First-principles data

HSE06 predicts that a slab model of the (100) surface of ZnCo2Sc2 (about 10 Å thick (on the ordered crystal's own axes), with Fe for the outermost Co) (remark: doubtful) has a WF of 3.76 eV. r2SCAN gives a (0 1 0) slab of Ga2Ca5N4 (space group Cmce, No. 64) (terminated by half a plane of Ca, with N and Ga beneath) a WF of 2.95 eV. r2SCAN gives the (01-12) surface of Ta6Fe7 (space group R-3m) (ending in Fe over Ta, Fe and Ta2Fe2) a WF of 4.16 eV. r2SCAN predicts that a (0 2 1) slab of Pd6Mg5Si (space group Cmmm, No. 65) (Pd-terminated, with Mg beneath) has a WF of 4.07 eV. r2SCAN gives a (1 0 0) slab of Ni5Co (space group P4/mmm, No. 123) (terminated by 3 Ni, with CoNi2 beneath) a WF of 4.35 eV. r2SCAN predicts that a (1 1 1) slab of Al2Tb (space group Fd-3m, No. 227) (Tb-terminated, with Al beneath) has a WF of 3.25 eV. r2SCAN predicts that a (1 0 0) slab of L12 Zn3Nb (NbZn-terminated, with 2 Zn beneath) has a WF of 4.20 eV. r2SCAN gives the (061) surface of Co2Be3 (space group Cmcm) a WF of 4.76 eV.